DFT results

Task: estimate the r2SCAN+rVV10 result for Ag2AlCl6 (space group C2/c).
Answer: mean Bader effective charge QB of Ag 0.76 e, mean Bader effective charge QB of Al 2.46 e and mean Bader effective charge QB of Cl -0.66 e

Q: What does r2SCANh give for TlLa16In14IrO48 (space group P-1)?
A: The theoretical energy gap is 2.55 eV.

Task: estimate the r2SCAN+rVV10 result for CrPSe2S2 (space group C2/m).
Answer: a-axis hole effective mass 1.8 m_e and b-axis hole effective mass 2.5 m_e

Q: What does r2SCAN+rVV10 give for Rb2SnCl6 (space group Fm-3m)?
A: The ratio of bulk modulus to shear modulus is 1.83, the longitudinal wave speed cL is 3.08 km s⁻¹, the transverse acoustic velocity is 1.73 km s⁻¹, the average sound velocity is 1.93 km s⁻¹, the θD is 189 K and the minimum lattice contribution to the thermal conductivity is 0.40 W/(m K).